BaFeP2Ru (space group I-4m2) was studied in r²SCAN (remark: The state that began with all its spins parallel has moments of quite other sizes, and lies 129 meV per spin above this order in r2SCAN, which is far less than in the model. So its spins don't follow the model, and none of these values can be relied on), where its T_N equals 494 K, its mean-field ordering temperature equals 1160 K, its Weiss temperature θ_W equals -979 K, its width of the magnon spectrum equals 382 meV and its maximum spin-wave velocity equals 140 km s⁻¹. BaCoN3 (space group Cmcm) was studied in r²SCAN, where its T_N equals 340 K, its mean-field ordering temperature equals 694 K, its Weiss temperature θ_W equals 679 K and its width of the magnon spectrum equals 442 meV.